First-principles data

crystal  space group  method  net magnetic moment per f.u. [Bohr magnetons]
Al2 Ba1 O5 Pd1  C2  DFT (r2SCAN)  0.00